BaCaAgBi (F-43m) was studied in PBEsol, where its volume of the unit cell equals 498.1 Å³, its number of formula units Z equals 4 and its volume per atom equals 31.13 Å³.
Within SevenNet-0 (machine-learned potential), ilmenite cadmium metastannate (R-3) is found to have a volume of the unit cell (hexagonal axes, 30 atoms) of 407.9 Å³.
Ti2Nb2SiB6 (P-6m2) was studied in r2SCAN, where its volume of the unit cell (Z = 1) equals 111.0 Å³.
α-Sn (Fd-3m) was studied in PBE+D2, where its volume of the unit cell (8 atoms) equals 273.9 Å³.
LiCAF (P-31c) was studied in PET-MAD-S 1.6 (machine-learned potential), where its volume of the unit cell (Z = 2) equals 208.6 Å³.
LuInSe2 (R-3m) was studied in r2SCAN, where its volume of the unit cell (hexagonal axes) equals 329.8 Å³ and its number of atoms in the cell equals 12.
ZrNbN2 (Imma) was studied in PBE, where its volume of the unit cell (Z = 8) equals 369.4 Å³.
Within PBEsol, Mg4Ga2N (I4_1/amd) is found to have a volume of the unit cell (Z = 4) of 450.6 Å³ and a volume per atom of 16.09 Å³.
Within HSE06, Al7P2Bi3Sb2 (R3m) is found to have a volume of the unit cell (hexagonal axes) of 1162 Å³ and a number of formula units Z of 3.
Within r2SCAN, Cu5NbO4 (P1) is found to have a volume of the unit cell (80 atoms) of 980.0 Å³.
Within LDA, BaPbZr2O6 (P4/mmm) is found to have a volume of the unit cell of 141.0 Å³ and a number of formula units Z of 1.
La3Cd2Sn2 (Immm) was studied in HSE06, where its volume of the unit cell (14 atoms) equals 435.3 Å³.
Within r2SCAN, copper(II) selenide (Cmcm) is found to have a volume of the unit cell of 470.9 Å³ and a number of formula units Z of 12.
Within OFR2, RhPtBi2 (P-3m1) is found to have a volume of the unit cell of 86.60 Å³ and a number of atoms in the cell of 4.
Cd3HgF8 (Pm) was studied in r2SCAN+SOC, where its volume of the unit cell equals 146.7 Å³, its number of formula units Z equals 1 and its volume per atom equals 12.22 Å³.
AgGa6Sn (Amm2) was studied in PBEsol, where its volume of the unit cell (48 atoms) equals 900.0 Å³ and its volume per atom equals 18.75 Å³.
ZnHgAsBr (P3m1) was studied in LDA, where its volume of the unit cell equals 104.3 Å³ and its number of atoms in the cell equals 4.
Within r2SCAN, Ca2YF7 (P-1) is found to have a volume of the unit cell of 249.8 Å³ and a number of formula units Z of 2.
Ta2PdSb3 (P-4m2) was studied in AM05, where its volume of the unit cell (Z = 1) equals 118.8 Å³ and its volume per atom equals 19.79 Å³.
MoPt3Cu2 (P4/mmm) was studied in PBEsol, where its volume of the unit cell (6 atoms) equals 82.55 Å³.
Within MACE-MPA-0 (machine-learned potential), V2NbB3 (P-3m1) is found to have a volume of the unit cell of 64.28 Å³ and a number of atoms in the cell of 6.
Sr3SSe2 (Immm) was studied in vdW-DF-cx, where its volume of the unit cell (Z = 2) equals 350.6 Å³ and its volume per atom equals 29.21 Å³.
B2 cobalt monosilicide was studied in PBEsol, where its volume of the unit cell equals 20.88 Å³ and its number of atoms in the cell equals 2.
Within PBE0, LBO (LiB3O5) (Pna21) is found to have a volume of the unit cell (36 atoms) of 321.1 Å³.
Al4SbP3 (P-43m) was studied in PET-OMAD-S (machine-learned potential), where its volume of the unit cell equals 179.1 Å³ and its number of formula units Z equals 1.
La2Pd4GaGe3 (P-4m2) was studied in r2SCAN, where its volume of the unit cell (Z = 1) equals 194.5 Å³ and its volume per atom equals 19.45 Å³.
Within r2SCAN+D3(BJ)-ATM, Zn2ScGa3O8 (R-3m) is found to have a volume of the unit cell (hexagonal axes, Z = 3) of 447.1 Å³ and a volume per atom of 10.64 Å³.
Within EAM (force field), palladium (Fm-3m) is found to have a volume of the unit cell (4 atoms) of 58.88 Å³.
Within r2SCAN, Cr3GaN (P-4m2) is found to have a volume of the unit cell (5 atoms) of 62.70 Å³.
zinc-blende ZnS (F-43m) was studied in PET-OMAD-S (machine-learned potential), where its volume of the unit cell equals 153.8 Å³ and its number of formula units Z equals 4.
ZrTiPt2Si2 (R3m) was studied in PBEsol, where its volume of the unit cell (hexagonal axes, 18 atoms) equals 316.9 Å³.
full-Heusler Sr2AuBi was studied in PBEsol, where its volume of the unit cell equals 483.9 Å³ and its number of atoms in the cell equals 16.